Formula & Symmetry & Theory & Remark & Net moment [μB/formula unit] \\
\hline
Nb$_{3}$O$_{10}$Pm$_{2}$ & I4/mmm & r2SCAN & 4f moments left out & 0.00 \\
B$_{8}$Co$_{3}$Cu$_{9}$O$_{24}$ & P1 & r2SCAN+U & - & 0.00 \\
F$_{2}$K$_{3}$NaO$_{6}$P$_{2}$ & P$\bar{3}$m1 & r2SCAN+rVV10 & - & 0.00 \\
NiSeTa$_{4}$ & P4/nmm & r2SCAN+rVV10 & - & 0.00 \\
paramelaconite (Cu$_{4}$O$_{3}$) & - & r2SCAN+rVV10 & in its own antiferromagnetic order & 0.00 \\
OsTiW$_{2}$ & F$\bar{4}$3m & r2SCAN & - & 0.00 \\
MnNiPdSe$_{6}$ & P312 & SCAN+rVV10 & not the ground state & 3.28 \\
HfV2Sb3 & Cmcm & PBE & another spin order may be lower & 0.86 \\
BiO$_{4}$Y & P4/nbm & HSE06+D3 & - & 0.00 \\
MnCuTe2 & P-3m1 & r2SCAN & another spin order may be lower & 4.06 \\
Al$_{3}$Sr & Cmcm & r2SCAN & - & 0.00 \\
GaGeMn$_{2}$ & I4mm & HSE06 & - & 8.00 \\
CrIn$_{2}$O$_{8}$Te & Cmmm & SOGGA11 & other calculations of this phase find no net moment & 2.00 \\
TaTi$_{2}$ & Fd$\bar{3}$m & r2SCAN & another spin order may be lower & 2.07 \\
rhombohedral Fe8MnY3 & #160 & r2SCAN & - & 20.80 \\
La$_{4}$OZn$_{2}$ & I4/mmm & r2SCAN & - & 0.00 \\